Cr2GeB2 (P-4m2) by r2SCAN -> volume of the unit cell (Z = 2) 100.9 Å³, volume per atom 10.09 Å³
GaIn3Se3S (No. 6) by SevenNet-l3i5+D3(BJ) (machine-learned potential) -> volume of the unit cell 220.7 Å³, number of formula units Z 1
SrPd5 (P6/mmm) by r2SCAN -> volume of the unit cell (6 atoms) 111.3 Å³
CoCuGa2 intermetallic (No. 225) by r2SCAN -> volume of the unit cell 198.1 Å³, number of formula units Z 4
AlZr3 (P-6m2) by r2SCAN -> volume of the unit cell 87.98 Å³, number of formula units Z 1, volume per atom 21.99 Å³
Zr3NiCu2Al3 intermetallic (No. 189) by PBEsol -> volume of the unit cell 143.7 Å³, number of formula units Z 1, volume per atom 15.96 Å³
lithium tantalum oxide LiTaO3 (No. 221) by PBE -> volume of the unit cell 62.16 Å³, number of formula units Z 1
lithium arsenide Li5As2 (No. 166) by r2SCAN -> volume of the unit cell (hexagonal axes, 21 atoms) 335.2 Å³
calcium zinc oxide CaZn3O4 (No. 38) by rigid-ion Morse (force field) -> volume of the unit cell (Z = 2) 212.0 Å³
silver manganese chromium selenide Ag2MnCr2Se6 (No. 12) by r2SCAN -> volume of the unit cell 473.4 Å³, number of formula units Z 2
TiAlPbLaO6 (No. 131) by r2SCAN -> volume of the unit cell (20 atoms) 230.9 Å³, volume per atom 11.54 Å³
copper fluoride CuF3 (No. 167) by PET-OMAD-S (machine-learned potential) -> volume of the unit cell (hexagonal axes, Z = 6) 284.5 Å³
ZrS2 (Fd-3m) by GFN1-xTB (tight binding) -> volume of the unit cell (48 atoms) 1183 Å³
Mg4PdCu intermetallic (No. 97) by r2SCAN -> volume of the unit cell 219.4 Å³, number of atoms in the cell 12, volume per atom 18.28 Å³
tantalum platinum germanide TaPtGe (No. 11) by r2SCAN -> volume of the unit cell (6 atoms) 97.12 Å³
FeRh2In intermetallic (No. 166) by r2SCAN (remark: not the ground state) -> volume of the unit cell (hexagonal axes) 179.3 Å³, number of atoms in the cell 12, volume per atom 14.94 Å³
Tb2Ca3Si3O12 (No. 230) by r2SCAN -> volume of the unit cell (160 atoms) 1989 Å³
Ag3Y6Al2In (Immm) by PET-OMat-S (machine-learned potential) -> volume of the unit cell 594.3 Å³, number of formula units Z 2
CuAu-ordered Ga2AsP (P-4m2) by GFN1-xTB (tight binding) -> volume of the unit cell 92.71 Å³, number of formula units Z 1
manganese zinc boride MnZnB (No. 65) by MACE-MPA-0 (machine-learned potential) -> volume of the unit cell 134.6 Å³, number of atoms in the cell 12
nickel indium telluride Ni3In6Te (No. 42) by r2SCAN -> volume of the unit cell (80 atoms) 1585 Å³
ordered Zr0.5Ti0.5H (No. 47) by AM05 -> volume of the unit cell 44.91 Å³, number of atoms in the cell 4
cobalt copper phosphide CoCuP4 (No. 2) by MACE-MPA-0 (machine-learned potential) -> volume of the unit cell 86.99 Å³, number of formula units Z 1
Ba3GeO5 (No. 215) by PBEsol -> volume of the unit cell (Z = 1) 168.6 Å³
CuZr intermetallic (No. 8) by PET-OMat-S (machine-learned potential) -> volume of the unit cell (Z = 8) 279.7 Å³
rubidium actinium zirconium oxide Rb3Ac3ZrO8 (No. 166) by r2SCAN -> volume of the unit cell (hexagonal axes) 948.6 Å³, number of formula units Z 3
lead vanadium oxide PbVO3 (No. 123) by OFR2 -> volume of the unit cell 57.15 Å³, number of atoms in the cell 5
tantalum niobium sulfide TaNbS5 (No. 107) by PET-OMat-S (machine-learned potential) -> volume of the unit cell (Z = 2) 487.3 Å³
Y2Ag2Mg3 intermetallic (No. 12) by r2SCAN+D3(BJ)-ATM+SOC -> volume of the unit cell 321.3 Å³, number of atoms in the cell 14
Sc2Zr2Ag intermetallic (No. 139) by r2SCAN -> volume of the unit cell (10 atoms) 221.2 Å³
strontium scandium arsenide SrScAs (No. 129) by MACE-MPA-0 (machine-learned potential) -> volume of the unit cell 176.8 Å³, number of formula units Z 2
HfGeBr6 (C2/m) by r2SCAN+rVV10 -> volume of the unit cell (16 atoms) 486.4 Å³